SrBr2·H2O in Pnma, electrons by r²SCAN + SOC → Seebeck coefficient S at T = 900 K and doping concentration 1e+18 cm⁻³ -498 μV/K, Seebeck coefficient S at T = 900 K and doping concentration 1e+19 cm⁻³ -303 μV/K, Seebeck coefficient S at T = 900 K and doping concentration 1e+20 cm⁻³ -136 μV/K
Rb2CaCl2I2 in I4/mmm, +1% biaxial strain in the (001) plane by DFT (PBEsol) (remark: without LO-TO splitting) → maximum zone-center phonon frequency (no LO-TO splitting) 258 cm^-1
Ru5RhGa6 in Immm by r2SCAN meta-GGA → Js 0.034 T, P(EF) -18 %
body-centered cubic Na, point defect Ti_Na, on 1 of 32 sublattice sites by MS-B86bl (remark: doubtful: it includes the strain energy of another functional's geometry) → substitution energy E_sub 2.54 eV